Calculated properties

## LiRbGeF6 in P312, no. 149
r2SCAN results
E_f: -3.0 eV per atom